r2SCAN run on AlTaO₄(010) surface (Pbcn) finished: surface energy σ = 1.4 J m⁻²
r²SCAN with HSE06 band edges run on Ga₂GeSe (I4̄2d), germanium antisite on the gallium site (Ge(Ga)), in the growth that favours it most finished: defect formation energy ΔH_D,q (q = +1, E_F = E_V) = 0.31 eV, defect formation energy ΔH_D,q (q = 0, E_F = E_V) = 1.45 eV, defect formation energy ΔH_D,q (q = -1, E_F = E_V) = 2.70 eV
r2SCAN run on BaLa₁₄Y (Amm2) finished: avg. Bader charge (Ba) = 0.47 e, avg. Bader charge (La) = -0.03 e, avg. Bader charge (Y) = 0.02 e
r²SCAN + SOC run on Ti3Sn7O20 (Cmmm), holes finished: maximum S²σ/τ at 300 K for abs(S) ≥ 100 μV/K = 3.8 ×10¹⁰ W/(m K² s)
r²SCAN+rVV10 and r²SCAN run on WO2Cl2 (Pmc21) finished: dimensionless Fröhlich coupling strength for electrons = 1.85, polaron binding energy E_pol (electron) = 118 meV, valence-band Fröhlich constant = 2.88, stabilisation energy of the hole polaron = 193 meV, m* (hole polaron) = 4.4 m_0, average energy of the polar longitudinal-optic modes = 64 meV
HSE06 run on SnGe₂C (R3m), at 2 GPa finished: theoretical band gap = 0.0 eV
r2SCAN run on Mg₆MnPt₅ (Immm) finished: saturation magnetic polarisation J_s = 0.24 T, spin polarization at the Fermi level = -17 %
r²SCAN+rVV10 run on hexagonal Nb₃Te₄(101̄0) grown on orthorhombic Na₂PtO₂(001) (remark: this method failed a lab check: work of separation) finished: work of separation per unit area = 0.85 J m⁻²
r²SCAN+D3 run on CrCl₃ (C2/m) (remark: D3 may have made this false) finished: ΔE_f = -1.6 eV per atom; vs observed: formation enthalpy = -560 kJ/mol (monoclinic)
r²SCAN + SOC run on Cu₂MgSiTe₄ (I4̄2m) (remark: The undoped crystal's own electrons and holes change the coefficient by 10 μV/K or more up to 10¹⁸ per cm³ at 900 K, and the second set's often at heavier doping and lower temperature too. Those values hang on the gap, and on giving electrons and holes the same relaxation time. r2SCAN usually makes a gap too narrow. HSE06 gives these bands a gap of 1.37 eV) finished: σ/τ (undoped, 600 K) = 0.00098 ×10¹⁸ per Ω m s, σ/τ (undoped, 900 K) = 0.033 ×10¹⁸ per Ω m s
MPB, on r²SCAN with the gap of HSE06 run on K2GeAs2 (Ibam) finished: minimum pitch between two waveguides at 1310 nm = 1213 nm
RPBE run on Hf₂Mn(111) surface (Fd3̄m), slab: large finished: E_ads(N) from RPBE = -3.30 eV
r²SCAN+rVV10 run on PdAsS (P2₁3) finished: crystal density = 6.67 g/cc, E_compound − E_competing phases = -61 meV per atom, cohesive energy (E_coh) = 3.96 eV per atom, D(E_F) = 0.48 per eV per atom
r2SCAN run on La₂ZnGa₁₀ (I4/mmm) finished: unscreened plasma frequency = 4.63 eV, RMS Fermi velocity = 7.70 ×10⁵ m/s, interconnect figure of merit ρλ = 20.4 ×10⁻¹⁶ Ω m², minimum plasma energy ħω_p = 1.86 eV, maximum Drude plasma frequency = 5.51 eV, product of resistivity and electron mean free path along the most favourable axis = 14.8 ×10⁻¹⁶ Ω m²
HSE06+BSE run on SeO₂ (P2₁2₁2₁) finished: lowest direct exciton binding energy = 1.072 eV, lowest optically allowed excitonic transition energy = 3.870 eV, index of refraction at 589 nm (excitons included) = 2.178; vs observed: SeO2 (P42/mbc): refractive index = 1.76 (at 589 nm)
r2SCAN run on SiO₂ (Cmcm) (remark: has imaginary modes) finished: lowest phonon frequency ω_min (imaginary shown as negative) = -78 cm-1, phonon cutoff frequency = 1287 cm-1, highest LO phonon frequency at Γ = 1285 cm-1
r2SCAN run on Cu₁₀Hg₃Zn₂Ge₅S₂₀(312̄) surface (C2) (remark: may be polar) finished: surface energy σ = 0.5 J m⁻²
HSE06 run on Ti₃Ru₃IrPt₂Sn₃ (Imm2), +0.75% uniaxial strain along [100] (remark: doubtful: the average over energy may be far from the value at the Fermi level itself, and can even change the other way) finished: density of states N(E) averaged over approximately E_F ± 0.4 eV = 0.226 states/eV per atom
PBEsol run on double perovskite Cs₂NaSbCl₆ (Fm3̄m), neutral sodium self-interstitial (Naᵢ), 30-atom cell, from the pure elements finished: defect formation enthalpy ΔH_f = 0.0 eV
HSE06 + SOC run on YbClF (P4/nmm), electrons finished: maximum S²σ/τ at 600 K for abs(S) ≥ 100 μV/K = 11 ×10¹⁰ W/(m K² s), maximum S²σ/τ at 900 K for abs(S) ≥ 100 μV/K = 24 ×10¹⁰ W/(m K² s)
r2SCAN run on Nb2C (Pnma) finished: plasma energy ħω_p = 2.2 eV, v_F,rms = 0.37 ×10⁶ m/s, density of states at the Fermi level for both spins = 0.20 per eV per atom, electron-phonon coupling strength = 0.17, transport electron-phonon coupling constant = 0.18, energy below which phonons contribute 50% of the transport coupling constant λ_tr = 24 meV
r²SCAN + SOC run on ZnSnSbAs (Cc) (remark: The undoped crystal's own electrons and holes change the coefficient by 10 μV/K or more up to 10¹⁸ per cm³ at 300 K, up to 10¹⁹ at 600 K and up to 10¹⁹ at 900 K, and the second set's often at heavier doping and lower temperature too. Those values, of which some even have their sign reversed, hang on the gap, and on giving electrons and holes the same relaxation time. r2SCAN usually makes a gap too narrow. HSE06 gives these bands a gap of 0.45 eV) finished: undoped thermopower at 300 K with ∇T along the direction of best electrical conduction = -82 μV K⁻¹, undoped thermopower at 600 K with ∇T along the direction of best electrical conduction = -69 μV K⁻¹, undoped thermopower at 900 K with ∇T along the direction of best electrical conduction = -78 μV K⁻¹, undoped Seebeck coefficient along the second-best conducting direction at 300 K = -169 μV K⁻¹, undoped Seebeck coefficient along the second-best conducting direction at 600 K = -136 μV K⁻¹, undoped Seebeck coefficient along the second-best conducting direction at 900 K = -140 μV K⁻¹
PBEsol run on Ti₂S (P6₃/mmc) (remark: without LO-TO splitting) finished: highest optical phonon frequency at Γ = 371 cm-1
r²SCAN+U shifted to the HSE06 gap run on Na₅Co₃F₁₄ (P2₁/c) finished: photon energy at which the direct absorption coefficient reaches 1 μm⁻¹ = 4.07 eV, theoretical absorption threshold measured from the band-gap energy = 0.03 eV, photon energy at which the direct absorption coefficient reaches 10 μm⁻¹ = 4.91 eV, 589 nm absorption coefficient due to k-conserving transitions = 0.00 per μm, photovoltaic efficiency limit of a 0.5 μm film from direct optical transitions = 0.0 %